Ag2SnAsTe4 [P2/m]
functional: r²SCAN+rVV10
ρλ product along the least favorable axis: 34.7 ×10⁻¹⁶ Ω m²

Sr2Ta2O7 (010) [Cmcm] grown on Sb2Se3 (100) [Pnma]
functional: r²SCAN+rVV10 with HSE06 band edges
barrier height for holes going from the film to the substrate: -1.93 eV
barrier height for electrons going from the substrate to the film: 1.09 eV